Computed values

crystal	symmetry	method	result	lab value
InGaAl2P4	No. 156	GGA-PBE	hole mass (harmonic mean over directions) 0.338 m_e	-
β-B2O3	Cmc21	r2SCAN, with faces that PET-OMat relaxed and DFT didn't	formation energy of a 5 nm particle, from slabs that a learned potential alone relaxed -2.478 eV per atom	-
NaSbSe2	Pc	G0W0 with spin-orbit coupling	theoretical band gap 1.16 eV	NaSbSe2 (Fm-3m): band gap 1.3 eV (298 K, approximate)
delafossite copper indium oxide	No. 166	an optimally tuned hybrid with spin-orbit coupling	theoretical band gap 2.28 eV	-